{"formula": "RuCo6Ag3", "sg": "P3m1", "case": "+1.2% uniaxial strain along [1-100]", "xc": "PBEsol+DMFT", "Sommerfeld parameter γ [mJ/(mol K²)]": 127.1}
{"formula": "Al2Co3Mg", "case": "(110) slab, approx. thickness 8 Å, In instead of the outermost Al", "xc": "PBEsol+DMFT", "Sommerfeld parameter γ [mJ/(mol K²)]": 34.200}
{"formula": "T′-CuLa2O4", "case": "(110) biaxial strain, ε = +1%", "xc": "PBEsol+DMFT", "remark": "doubtful: the run may have ended in a false, metastable or unconverged electronic or spin state", "Sommerfeld parameter γ [mJ/(mol K²)]": 2.576}
{"formula": "beta-Ge2Mo", "xc": "PBEsol+DMFT", "Sommerfeld parameter γ [mJ/(mol K²)]": 1.311}
{"formula": "CSiTi2 MAX phase", "xc": "PBEsol+DMFT", "Sommerfeld parameter γ [mJ/(mol K²)]": 4.500}
{"formula": "L10 NiPt", "sg": "P4/mmm", "measured": "Pt0.5Ni0.5 (alloy, disordered fcc, Fm-3m): Sommerfeld coefficient = 12.81 mJ/(mol K²) (polycrystal, disordered, low-temperature specific heat)", "xc": "PBEsol+DMFT", "Sommerfeld parameter γ [mJ/(mol K²)]": 14.448}
{"formula": "orthorhombic Ag4V3", "sg": "Fmmm, no. 69", "xc": "PBEsol+DMFT", "remark": "doubtful: the cells may differ in a second way, such as a distortion that only some of them made, so their differences needn't come from the stated change", "Sommerfeld parameter γ [mJ/(mol K²)]": 32.186}
{"formula": "trigonal HfMoSe2Te2", "sg": "P-3m1, no. 164", "case": "cell parameters taken from HfZrSe2Te2", "xc": "PBEsol+DMFT", "Sommerfeld parameter γ [mJ/(mol K²)]": 5.136}